Calculated properties

tetragonal CaPd4Pt2 in #139; r2SCAN; absorptive part of the interband relative permittivity at 3 eV 11; absorptive part of the interband relative permittivity at 5 eV 5.8
Hf2ZrGe in Cmcm; r2SCAN; absorptive part of the interband relative permittivity at 3 eV 13; absorptive part of the interband relative permittivity at 5 eV 9.1
tetragonal Cu2PdSnSe4 in #121; r2SCAN; absorptive part of the interband relative permittivity at 0.5 eV 23; absorptive part of the interband relative permittivity at 0.75 eV 24; absorptive part of the interband relative permittivity at 1 eV 13; absorptive part of the interband relative permittivity at 1.25 eV 6.6; absorptive part of the interband relative permittivity at 1.5 eV 7.8; absorptive part of the interband relative permittivity at 2 eV 5.1
cubic ScNiPdZn in #216; r2SCAN; absorptive part of the interband relative permittivity at 3 eV 8.9; absorptive part of the interband relative permittivity at 5 eV 7.8
cubic Dy4FeGa12 in #229; r2SCAN; absorptive part of the interband relative permittivity at 3 eV 17; absorptive part of the interband relative permittivity at 5 eV 7.6
cubic Y4Te3 in #220; r2SCAN+rVV10; absorptive part of the interband relative permittivity at 0.5 eV 68; absorptive part of the interband relative permittivity at 0.75 eV 87; absorptive part of the interband relative permittivity at 1 eV 50; absorptive part of the interband relative permittivity at 1.25 eV 30; absorptive part of the interband relative permittivity at 1.5 eV 16; absorptive part of the interband relative permittivity at 2 eV 12
orthorhombic Y5GeSe4 in #71; r2SCAN; absorptive part of the interband relative permittivity at 0.5 eV 25; absorptive part of the interband relative permittivity at 0.75 eV 6.4; absorptive part of the interband relative permittivity at 1 eV 3.2; absorptive part of the interband relative permittivity at 1.25 eV 2.7; absorptive part of the interband relative permittivity at 1.5 eV 2.4; absorptive part of the interband relative permittivity at 2 eV 4.4
orthorhombic NdAu2In4 in #62; r2SCAN; absorptive part of the interband relative permittivity at 0.5 eV 75; absorptive part of the interband relative permittivity at 0.75 eV 48; absorptive part of the interband relative permittivity at 1 eV 38; absorptive part of the interband relative permittivity at 1.25 eV 39; absorptive part of the interband relative permittivity at 1.5 eV 35; absorptive part of the interband relative permittivity at 2 eV 33